{"compound": "TaO2", "space_group": "I41/a", "method": "r2SCAN with spin–orbit coupling", "remark": "The undoped crystal's own electrons and holes change the coefficient by 10 μV/K or more up to 10¹⁹ per cm³ at 600 K and up to 10²⁰ at 900 K, and the second set's often at heavier doping and lower temperature too. Those values, of which some even have their sign reversed, hang on the gap, and on giving electrons and holes the same relaxation time. r2SCAN usually makes a gap too narrow. HSE06 gives these bands a gap of 1.32 eV; The holes are so heavy that they may hop rather than move in bands, which the calculation assumes", "S (undoped, 600 K) [uV/K]": -303, "S (undoped, 900 K) [uV/K]": -218}
{"compound": "BaMgSnSb2", "space_group": "Cmc2_1", "method": "HSE06 with spin–orbit coupling", "S (undoped, 300 K) [uV/K]": -2, "S (undoped, 600 K) [uV/K]": -8, "S (undoped, 900 K) [uV/K]": -15}
{"compound": "BaAgScSe2S", "space_group": "Cmcm", "method": "r2SCAN with spin–orbit coupling", "S (undoped, 600 K) [uV/K]": 99, "S (undoped, 900 K) [uV/K]": 37}
{"compound": "costibite CoSbS", "method": "HSE06 with spin–orbit coupling", "S (undoped, 300 K) [uV/K]": 332, "S (undoped, 600 K) [uV/K]": 188, "S (undoped, 900 K) [uV/K]": 124}
{"compound": "W7MoSe16", "space_group": "P-6m2", "method": "HSE06 with spin–orbit coupling", "undoped thermopower at 900 K with ∇T along c [uV/K]": -381}
{"compound": "Ba4VN4", "space_group": "P-1", "method": "r2SCAN with spin–orbit coupling", "remark": "The undoped crystal's own electrons and holes change the coefficient by 10 μV/K or more up to 10¹⁹ per cm³ at 300 K, up to 10²⁰ at 600 K and up to 10²⁰ at 900 K, and the second set's often at heavier doping and lower temperature too. Those values, of which some even have their sign reversed, hang on the gap, and on giving electrons and holes the same relaxation time. r2SCAN usually makes a gap too narrow. HSE06 gives these bands a gap of 0.36 eV", "S (undoped, 300 K) [uV/K]": -42, "S (undoped, 600 K) [uV/K]": -13, "S (undoped, 900 K) [uV/K]": -9}
{"compound": "ErNiBC", "space_group": "P4/nmm", "method": "r2SCAN with spin–orbit coupling", "remark": "The undoped crystal's own electrons and holes change the coefficient by 10 μV/K or more up to 10²¹ per cm³ at 300 K, up to 10²¹ at 600 K and up to 10²¹ at 900 K, and the second set's often at heavier doping and lower temperature too. Those values, of which some even have their sign reversed, hang on the overlap, and on giving electrons and holes the same relaxation time. r2SCAN can close a real gap", "S (undoped, 300 K) [uV/K]": -2, "S (undoped, 600 K) [uV/K]": -4, "S (undoped, 900 K) [uV/K]": -7}
{"compound": "Nb2Co2InSb", "space_group": "I-42d", "method": "r2SCAN with spin–orbit coupling", "remark": "The undoped crystal's own electrons and holes change the coefficient by 10 μV/K or more up to 10¹⁹ per cm³ at 900 K, and the second set's often at heavier doping and lower temperature too. Those values hang on the gap, and on giving electrons and holes the same relaxation time. HSE06 gives these bands a gap of 0.89 eV", "undoped a-axis Seebeck coefficient at 600 K [uV/K]": 359, "undoped a-axis Seebeck coefficient at 900 K [uV/K]": 183, "undoped thermopower at 600 K with ∇T along c [uV/K]": -132, "undoped thermopower at 900 K with ∇T along c [uV/K]": -126}